DFT results

Crystal & Space group & Theory & Result \\
\hline
Co3NiCu8 & P-3m1 & DFT-r2SCAN & unit-cell volume (Z = 1) 134.9 Å³; volume per atom 11.24 Å³ \\
BaSi2 & P6/mmm & PET-MAD-S 1.6 (machine-learned potential) & cell volume (3 atoms) 75.15 Å³ \\